Q: What does r2SCAN give for Ta6MnSn2 (P-62m)?
A: The unit cell volume is 162.3 Å³ and the number of formula units Z is 1.

Task: estimate the PET-MAD-S 1.6+D3(BJ) (machine-learned potential) result for F6K5Rb (C2/m, no. 12).
Answer: unit cell volume 457.2 Å³ and number of formula units Z 2

Q: What does PBEsol give for vaesite (nickel disulfide)?
A: The unit cell volume is 168.5 Å³, the number of formula units Z is 4 and the volume per atom is 14.04 Å³.

Task: estimate the PET-MAD-S 1.6 (machine-learned potential) result for HfN4Ta3 (C2/m, no. 12).
Answer: unit cell volume 176.5 Å³, number of atoms in the cell 16 and volume per atom 11.03 Å³

Task: estimate the LDA result for MgCoO2 (Pmmm).
Answer: unit cell volume (Z = 1) 35.20 Å³

Task: estimate the r2SCAN+rVV10 result for BaF4Pb (P4/mmm, no. 123).
Answer: unit cell volume 109.4 Å³, number of formula units Z 1 and volume per atom 18.23 Å³

Task: estimate the HSE06 result for Be2Cd3Se4Te (Imm2, no. 44).
Answer: unit cell volume (Z = 2) 489.5 Å³ and volume per atom 24.48 Å³

Task: estimate the LDA result for BeZn4Te5 (I-4).
Answer: unit cell volume (20 atoms) 510.6 Å³